| Formula | Symmetry | Theory | Result |
|---|---|---|---|
| ThMnCN | Pnma, no. 62 | r²SCAN+rVV10 | unit-cell volume (16 atoms) 211.5 Å³ |
| 6H-perovskite Ba3CeRu2O9 | - | r²SCAN | conventional cell volume 442.8 Å³; number of formula units Z 2 |